{"compound": "Ti4ZnBi2", "space_group": "I4/mcm", "system": "wavelength: 555, thickness: 200", "method": "PBEsol", "CIE 1976 colour parameter b*": 1, "C*ab": 1, "solar absorptivity of a planar surface [%]": 48, "light transmittance τv of a layer of thickness 200 nm under daylight illumination [%]": 0.00, "hyperbolic bandwidth [eV]": 0.00, "555 nm reflectivity contrast between light polarizations [points]": 1}